Calculated properties

C28H24N2O2S (space group C2) was studied in r2SCAN+rVV10, where its dE_g/dP equals -135 meV/GPa, its theoretical ∂E_g/∂(ln V) equals 1.57 eV, its theoretical hydrostatic deformation potential of the lowest direct gap (dE/d ln V) equals 0.95 eV and its inverse volume compressibility equals 11.7 GPa.

Within PBEsol, Li2PbGeSe4 (space group I-42m) is found to have an electron effective mass m* of 0.32 m_e.